r2SCAN+rVV10 with HSE06 band edges predicts that the Tm_Ca defect in anti-Ruddlesden–Popper Ca4Bi2O (Wyck. 4c, x/a = 0, y/b = 0.5, z/c = 0) (remark: further charges may be stable; 4f levels left out) has a (0/1+) level relative to the valence band maximum of 1.42 eV and a donor ionization energy (0/1+) of 0.01 eV.